DFT results

Task: estimate the r2SCAN result for ordered CuGa0.5Al0.5SeS (space group C2).
Answer: mean on site force constant (Cu) 62 N/m, mean on site force constant (Ga) 164 N/m, mean on site force constant (Al) 182 N/m, mean on site force constant (Se) 157 N/m and mean on site force constant (S) 160 N/m

Task: estimate the r2SCAN result for Ni3S8Ta2 (space group Pbam).
Answer: mean on site force constant (Ni) 210 N/m, mean on site force constant (Ta) 331 N/m and mean on site force constant (S) 179 N/m

Q: What does r2SCAN give for La5Nb2O12 (space group C2/m)?
A: The mean on site force constant (La) is 194 N/m, the mean on site force constant (Nb) is 397 N/m and the mean on site force constant (O) is 150 N/m.

Q: What does r2SCAN+rVV10 give for HgCd2S3 (space group Cc)?
A: The mean on site force constant (Hg) is 70 N/m, the mean on site force constant (Cd) is 97 N/m and the mean on site force constant (S) is 124 N/m.

Task: estimate the r2SCAN result for AlSiSr (space group P-6m2).
Answer: mean on site force constant (Sr) 67 N/m, mean on site force constant (Al) 119 N/m and mean on site force constant (Si) 121 N/m

Q: What does r2SCAN+U give for FFeO (space group Pmn2_1)?
A: The mean on site force constant (Fe) is 276 N/m, the mean on site force constant (O) is 241 N/m and the mean on site force constant (F) is 94 N/m.

Task: estimate the r2SCAN+rVV10 result for ordered BaTe0.75S0.25 (space group Pmmm).
Answer: mean on site force constant (Ba) 62 N/m, mean on site force constant (Te) 62 N/m and mean on site force constant (S) 39 N/m

Task: estimate the r2SCAN+U result for Fe(SeO4)F (space group C2/c).
Answer: mean on site force constant (Fe) 262 N/m, mean on site force constant (Se) 916 N/m, mean on site force constant (O) 272 N/m and mean on site force constant (F) 119 N/m

Task: estimate the r2SCAN result for CeLi8O6 (space group R-3).
Answer: mean on site force constant (Li) 82 N/m, mean on site force constant (Ce) 353 N/m and mean on site force constant (O) 143 N/m

Q: What does r2SCAN give for LBO (B3LiO5) (space group Pna2_1)?
A: The mean on site force constant (Li) is 55 N/m, the mean on site force constant (B) is 627 N/m and the mean on site force constant (O) is 454 N/m.

Task: estimate the r2SCAN result for RuSiTm (space group Pnma).
Answer: mean on site force constant (Tm) 127 N/m, mean on site force constant (Ru) 161 N/m and mean on site force constant (Si) 156 N/m

Task: estimate the r2SCAN result for As2Mo2O12Sr (space group P2_1/c).
Answer: mean on site force constant (Sr) 64 N/m, mean on site force constant (Mo) 769 N/m, mean on site force constant (As) 762 N/m and mean on site force constant (O) 279 N/m

Task: estimate the r2SCAN+U result for Ba2La2NiO12Te2 (space group R-3).
Answer: mean on site force constant (Ba) 101 N/m, mean on site force constant (La) 178 N/m, mean on site force constant (Ni) 163 N/m, mean on site force constant (Te) 743 N/m and mean on site force constant (O) 193 N/m

Q: What does r2SCAN+U give for BaNiO5Tb2 (space group Immm)?
A: The mean on site force constant (Ba) is 83 N/m, the mean on site force constant (Tb) is 249 N/m, the mean on site force constant (Ni) is 249 N/m and the mean on site force constant (O) is 155 N/m.

Q: What does r2SCAN+U give for Ba3Hf2MoO9 (space group C2/m)?
A: The mean on site force constant (Ba) is 102 N/m, the mean on site force constant (Hf) is 365 N/m, the mean on site force constant (Mo) is 417 N/m and the mean on site force constant (O) is 171 N/m.

Task: estimate the r2SCAN result for Ga2O4Sn (space group Ama2).
Answer: mean on site force constant (Ga) 367 N/m, mean on site force constant (Sn) 156 N/m and mean on site force constant (O) 235 N/m

Task: estimate the r2SCAN+rVV10 result for F2O6P2Zr (space group P-3m1).
Answer: mean on site force constant (Zr) 413 N/m, mean on site force constant (P) 1078 N/m, mean on site force constant (O) 378 N/m and mean on site force constant (F) 249 N/m

Q: What does r2SCAN+rVV10 give for Ba2S3 (space group I4_1md)?
A: The mean on site force constant (Ba) is 75 N/m and the mean on site force constant (S) is 99 N/m.

Task: estimate the r2SCAN result for IrO12Sr4Ti3 (space group P4/m).
Answer: mean on site force constant (Sr) 96 N/m, mean on site force constant (Ti) 301 N/m, mean on site force constant (Ir) 638 N/m and mean on site force constant (O) 186 N/m

Task: estimate the r2SCAN+U result for CoMg2Nb2O8 (space group C2/c).
Answer: mean on site force constant (Mg) 182 N/m, mean on site force constant (Co) 151 N/m, mean on site force constant (Nb) 540 N/m and mean on site force constant (O) 222 N/m

Q: What does r2SCAN+rVV10 give for LaIrSi-type AsBaPt?
A: The mean on site force constant (Ba) is 64 N/m, the mean on site force constant (Pt) is 130 N/m and the mean on site force constant (As) is 156 N/m.

Q: What does r2SCAN give for B3CoV (space group Cmcm)?
A: The mean on site force constant (V) is 289 N/m, the mean on site force constant (Co) is 252 N/m and the mean on site force constant (B) is 286 N/m.

Task: estimate the r2SCAN result for BaY2MgO5 (space group Immm).
Answer: mean on site force constant (Ba) 89 N/m, mean on site force constant (Y) 246 N/m, mean on site force constant (Mg) 237 N/m and mean on site force constant (O) 156 N/m

Q: What does r2SCAN give for Ba2YF7 (space group P21/c)?
A: The mean on site force constant (Ba) is 113 N/m, the mean on site force constant (Y) is 284 N/m and the mean on site force constant (F) is 79 N/m.

Q: What does r2SCAN give for As2PtSi3 (space group P1)?
A: The mean on site force constant (Pt) is 247 N/m, the mean on site force constant (Si) is 203 N/m and the mean on site force constant (As) is 210 N/m.

Q: What does r2SCAN give for Al9Rh2 (space group P2_1/c)?
A: The mean on site force constant (Rh) is 226 N/m and the mean on site force constant (Al) is 108 N/m.

Task: estimate the r2SCAN result for Ga5P3STe2 (space group Pmm2).
Answer: mean on site force constant (Ga) 155 N/m, mean on site force constant (P) 187 N/m, mean on site force constant (Te) 133 N/m and mean on site force constant (S) 123 N/m

Task: estimate the r2SCAN+rVV10 result for GeSe3Tl2 (space group P-1).
Answer: mean on site force constant (Tl) 24 N/m, mean on site force constant (Ge) 213 N/m and mean on site force constant (Se) 95 N/m

Task: estimate the r2SCAN+rVV10 result for O8SeTe3 (space group P-1).
Answer: mean on site force constant (Te) 366 N/m, mean on site force constant (Se) 516 N/m and mean on site force constant (O) 202 N/m

Task: estimate the r2SCAN result for Ba3Ga2Ge4O14 (space group P321).
Answer: mean on site force constant (Ba) 111 N/m, mean on site force constant (Ga) 384 N/m, mean on site force constant (Ge) 506 N/m and mean on site force constant (O) 245 N/m

Task: estimate the r2SCAN+rVV10 result for Bi2S3Sb2 (space group R-3m).
Answer: mean on site force constant (Bi) 87 N/m, mean on site force constant (Sb) 114 N/m and mean on site force constant (S) 68 N/m

Task: estimate the r2SCAN+rVV10 result for CdCl6Pt (space group P-31c).
Answer: mean on site force constant (Cd) 97 N/m, mean on site force constant (Pt) 432 N/m and mean on site force constant (Cl) 105 N/m